Calculated properties

| Crystal | Space group | Case | Theory | Remark | Result |
|---|---|---|---|---|---|
| Mg(VO)$_{2}$(PO$_{4}$)$_{2}$ | P2$_{1}$/c | at a temperature of 600 K | r2SCAN+U | - | lattice component of thermal conductivity (κ$_{l}$) 3.2 W m-1 K-1; κ$_{L}$ (isotopically pure) 3.2 W m-1 K-1; phonon thermal conductivity for a grain size of 100 nm 2.7 W m-1 K-1; phonon thermal diffusivity 1.0 mm²/s; constant-volume heat capacity 3.15 MJ/(m³ K); heat-capacity-weighted mean anharmonic linewidth relative to frequency (%) 3.4 |
| Ni3Sn-type Mn$_{3}$Sn | - | at a temperature of 300 K | r²SCAN | metallic, and in good metals electrons carry most of the heat; the lattice part leaves out scattering by electrons, so may be too high | lattice component of thermal conductivity (κ$_{l}$) 5.5 W m-1 K-1; κ$_{L}$ (isotopically pure) 5.5 W m-1 K-1; phonon thermal conductivity for a grain size of 100 nm 4.4 W m-1 K-1; phonon thermal diffusivity 2.3 mm²/s; constant-volume heat capacity 2.39 MJ/(m³ K); heat-capacity-weighted mean anharmonic linewidth relative to frequency (%) 1.0 |
| WMoTe2Se2 | P-6m2 | at 600 K | r2SCAN+rVV10 | - | lattice thermal conductivity along the a axis 16 W m-1 K-1; lattice contribution to the b-axis thermal conductivity 16 W m-1 K-1; lattice thermal conductivity along [001] 0.84 W m-1 K-1 |
| Ba3Nb2VO9 | P-3m1 | at 300 K | r2SCAN+U | - | lattice thermal conductivity along the a axis 7.2 W m-1 K-1; lattice contribution to the b-axis thermal conductivity 7.2 W m-1 K-1; lattice thermal conductivity along [001] 7.2 W m-1 K-1 |
| O1-NiO$_{2}$ | - | at a temperature of 600 K | r2SCAN+U+rVV10 | - | lattice thermal conductivity along the a axis 180 W m-1 K-1; lattice contribution to the b-axis thermal conductivity 180 W m-1 K-1; lattice thermal conductivity along [001] 2.7 W m-1 K-1 |
| Ni2PtS6 | C2/m | at 600 K | r2SCAN+rVV10 | - | lattice thermal conductivity along the a axis 2.3 W m-1 K-1; lattice contribution to the b-axis thermal conductivity 41 W m-1 K-1; lattice thermal conductivity along [001] 18 W m-1 K-1 |
| BiTeO4 | C2 | at 300 K | r²SCAN | - | lattice component of thermal conductivity (κ$_{l}$) 1.0 W m-1 K-1; κ$_{L}$ (isotopically pure) 1.0 W m-1 K-1; phonon thermal conductivity for a grain size of 100 nm 0.98 W m-1 K-1; phonon thermal diffusivity 0.45 mm²/s; constant-volume heat capacity 2.34 MJ/(m³ K); heat-capacity-weighted mean anharmonic linewidth relative to frequency (%) 3.5 |
| Na$_{3}$RuO$_{4}$ | C2/m | at a temperature of 600 K | r²SCAN | - | lattice component of thermal conductivity (κ$_{l}$) 1.3 W m-1 K-1; κ$_{L}$ (isotopically pure) 1.3 W m-1 K-1; phonon thermal conductivity for a grain size of 100 nm 1.2 W m-1 K-1; phonon thermal diffusivity 0.39 mm²/s; constant-volume heat capacity 3.34 MJ/(m³ K); heat-capacity-weighted mean anharmonic linewidth relative to frequency (%) 8.0 |
| SrUO4 | R-3m | at 300 K | r²SCAN | - | lattice component of thermal conductivity (κ$_{l}$) 8.1 W m-1 K-1; κ$_{L}$ (isotopically pure) 8.1 W m-1 K-1; phonon thermal conductivity for a grain size of 100 nm 5.8 W m-1 K-1; phonon thermal diffusivity 3.3 mm²/s; constant-volume heat capacity 2.42 MJ/(m³ K); heat-capacity-weighted mean anharmonic linewidth relative to frequency (%) 1.9 |
| CsErZnTe$_{3}$ | Cmcm | at a temperature of 300 K | r2SCAN+rVV10 | - | lattice component of thermal conductivity (κ$_{l}$) 1.2 W m-1 K-1; κ$_{L}$ (isotopically pure) 1.2 W m-1 K-1; phonon thermal conductivity for a grain size of 100 nm 0.95 W m-1 K-1; phonon thermal diffusivity 1.0 mm²/s; constant-volume heat capacity 1.16 MJ/(m³ K); heat-capacity-weighted mean anharmonic linewidth relative to frequency (%) 2.1 |
| jeppeite (K$_{2}$Ti$_{6}$O$_{13}$) | C2/m | at a temperature of 600 K | r²SCAN | - | lattice thermal conductivity along the a axis 1.8 W m-1 K-1; lattice contribution to the b-axis thermal conductivity 3.3 W m-1 K-1; lattice thermal conductivity along [001] 2.7 W m-1 K-1 |
| Sr$_{2}$CaO$_{3}$ | P-3m1 | at a temperature of 300 K | r²SCAN | - | lattice component of thermal conductivity (κ$_{l}$) 7.5 W m-1 K-1; κ$_{L}$ (isotopically pure) 7.6 W m-1 K-1; phonon thermal conductivity for a grain size of 100 nm 4.9 W m-1 K-1; phonon thermal diffusivity 3.3 mm²/s; constant-volume heat capacity 2.28 MJ/(m³ K); heat-capacity-weighted mean anharmonic linewidth relative to frequency (%) 2.6 |
| Cu$_{2}$FeGeS$_{4}$ | I-42m | at a temperature of 300 K | r²SCAN | - | lattice thermal conductivity along the a axis 9.4 W m-1 K-1; lattice contribution to the b-axis thermal conductivity 9.4 W m-1 K-1; lattice thermal conductivity along [001] 9.1 W m-1 K-1 |
| ZnIn$_{2}$GeN$_{4}$ | I-42m | at a temperature of 600 K | r²SCAN | - | lattice thermal conductivity along the a axis 17 W m-1 K-1; lattice contribution to the b-axis thermal conductivity 17 W m-1 K-1; lattice thermal conductivity along [001] 17 W m-1 K-1 |
| NdTeF | P4/nmm | at a temperature of 300 K | r²SCAN | - | lattice thermal conductivity along the a axis 3.0 W m-1 K-1; lattice contribution to the b-axis thermal conductivity 3.0 W m-1 K-1; lattice thermal conductivity along [001] 1.6 W m-1 K-1 |
| V$_{7}$S$_{8}$ | P-1 | at a temperature of 300 K | r²SCAN | - | lattice thermal conductivity along the a axis 7.9 W m-1 K-1; lattice contribution to the b-axis thermal conductivity 7.7 W m-1 K-1; lattice thermal conductivity along [001] 9.8 W m-1 K-1 |
| TlAgUSe$_{3}$ | Cmcm | at a temperature of 300 K | r2SCAN+rVV10 | - | lattice component of thermal conductivity (κ$_{l}$) 0.65 W m-1 K-1; κ$_{L}$ (isotopically pure) 0.66 W m-1 K-1; phonon thermal conductivity for a grain size of 100 nm 0.59 W m-1 K-1; phonon thermal diffusivity 0.43 mm²/s; constant-volume heat capacity 1.51 MJ/(m³ K); heat-capacity-weighted mean anharmonic linewidth relative to frequency (%) 4.9 |
| double perovskite Sr$_{2}$NdSbO$_{6}$ | - | at a temperature of 600 K | r²SCAN | - | lattice thermal conductivity along the a axis 1.6 W m-1 K-1; lattice contribution to the b-axis thermal conductivity 1.6 W m-1 K-1; lattice thermal conductivity along [001] 1.5 W m-1 K-1 |
| BiScO$_{4}$ | Cmmm | at a temperature of 300 K | r²SCAN | - | lattice thermal conductivity along the a axis 21 W m-1 K-1; lattice contribution to the b-axis thermal conductivity 15 W m-1 K-1; lattice thermal conductivity along [001] 32 W m-1 K-1 |
| TlSc$_{3}$(BO$_{3}$)$_{4}$ | R32 | at a temperature of 600 K | r²SCAN | - | lattice thermal conductivity along the a axis 2.1 W m-1 K-1; lattice contribution to the b-axis thermal conductivity 2.1 W m-1 K-1; lattice thermal conductivity along [001] 2.2 W m-1 K-1 |
| BaFe$_{2}$(SeO$_{3}$)$_{4}$ | P2/c | at a temperature of 300 K | r2SCAN+U | - | lattice thermal conductivity along the a axis 1.3 W m-1 K-1; lattice contribution to the b-axis thermal conductivity 1.6 W m-1 K-1; lattice thermal conductivity along [001] 1.2 W m-1 K-1 |
| Cs$_{2}$Mn$_{3}$Te$_{4}$ | Ibam | at a temperature of 300 K | r2SCAN+rVV10 | - | lattice thermal conductivity along the a axis 1.2 W m-1 K-1; lattice contribution to the b-axis thermal conductivity 1.1 W m-1 K-1; lattice thermal conductivity along [001] 0.92 W m-1 K-1 |
| LaAu$_{2}$(SO$_{4}$)$_{4}$ | C2/m | at a temperature of 600 K | r²SCAN | - | lattice component of thermal conductivity (κ$_{l}$) 1.2 W m-1 K-1; κ$_{L}$ (isotopically pure) 1.2 W m-1 K-1; phonon thermal conductivity for a grain size of 100 nm 1.1 W m-1 K-1; phonon thermal diffusivity 0.50 mm²/s; constant-volume heat capacity 2.39 MJ/(m³ K); heat-capacity-weighted mean anharmonic linewidth relative to frequency (%) 5.8 |
| WOF3 | P212121 | at 300 K | r2SCAN+U | - | lattice component of thermal conductivity (κ$_{l}$) 2.4 W m-1 K-1; κ$_{L}$ (isotopically pure) 2.4 W m-1 K-1; phonon thermal conductivity for a grain size of 100 nm 1.9 W m-1 K-1; phonon thermal diffusivity 0.96 mm²/s; constant-volume heat capacity 2.51 MJ/(m³ K); heat-capacity-weighted mean anharmonic linewidth relative to frequency (%) 2.5 |
| alpha-LiSiON | - | at a temperature of 300 K | r²SCAN | - | lattice thermal conductivity along the a axis 24 W m-1 K-1; lattice contribution to the b-axis thermal conductivity 13 W m-1 K-1; lattice thermal conductivity along [001] 28 W m-1 K-1 |
| Hg$_{3}$OCl$_{4}$ | P2$_{1}$3 | at a temperature of 300 K | r²SCAN | - | lattice component of thermal conductivity (κ$_{l}$) 0.37 W m-1 K-1; κ$_{L}$ (isotopically pure) 0.37 W m-1 K-1; phonon thermal conductivity for a grain size of 100 nm 0.34 W m-1 K-1; phonon thermal diffusivity 0.24 mm²/s; constant-volume heat capacity 1.52 MJ/(m³ K); heat-capacity-weighted mean anharmonic linewidth relative to frequency (%) 7.9 |
| melilite-type Sr$_{2}$MnSi$_{2}$O$_{7}$ | - | at a temperature of 300 K | r2SCAN+U | - | lattice thermal conductivity along the a axis 1.6 W m-1 K-1; lattice contribution to the b-axis thermal conductivity 1.6 W m-1 K-1; lattice thermal conductivity along [001] 1.4 W m-1 K-1 |
| Zr2Pt2AlSb | I-42d | at 600 K | r²SCAN | - | lattice component of thermal conductivity (κ$_{l}$) 6.0 W m-1 K-1; κ$_{L}$ (isotopically pure) 6.0 W m-1 K-1; phonon thermal conductivity for a grain size of 100 nm 3.7 W m-1 K-1; phonon thermal diffusivity 3.0 mm²/s; constant-volume heat capacity 1.96 MJ/(m³ K); heat-capacity-weighted mean anharmonic linewidth relative to frequency (%) 1.2 |
| Sr$_{3}$Ga$_{2}$Sb$_{4}$ | C2/c | at a temperature of 300 K | r2SCAN+rVV10 | - | lattice thermal conductivity along the a axis 1.3 W m-1 K-1; lattice contribution to the b-axis thermal conductivity 1.4 W m-1 K-1; lattice thermal conductivity along [001] 1.1 W m-1 K-1 |
| BaRh(PO$_{4}$)$_{2}$ | C2/m | at a temperature of 300 K | r²SCAN | - | lattice component of thermal conductivity (κ$_{l}$) 2.5 W m-1 K-1; κ$_{L}$ (isotopically pure) 2.6 W m-1 K-1; phonon thermal conductivity for a grain size of 100 nm 2.1 W m-1 K-1; phonon thermal diffusivity 1.2 mm²/s; constant-volume heat capacity 2.06 MJ/(m³ K); heat-capacity-weighted mean anharmonic linewidth relative to frequency (%) 2.7 |
| La$_{3}$AgSiS$_{7}$ | P6$_{3}$ | at a temperature of 300 K | r²SCAN | - | lattice thermal conductivity along the a axis 1.6 W m-1 K-1; lattice contribution to the b-axis thermal conductivity 1.6 W m-1 K-1; lattice thermal conductivity along [001] 3.7 W m-1 K-1 |
| ilmenite NiTiO$_{3}$ | R-3 | at a temperature of 600 K | r2SCAN+U | - | lattice component of thermal conductivity (κ$_{l}$) 5.8 W m-1 K-1; κ$_{L}$ (isotopically pure) 5.8 W m-1 K-1; phonon thermal conductivity for a grain size of 100 nm 4.3 W m-1 K-1; phonon thermal diffusivity 1.5 mm²/s; constant-volume heat capacity 3.78 MJ/(m³ K); heat-capacity-weighted mean anharmonic linewidth relative to frequency (%) 4.6 |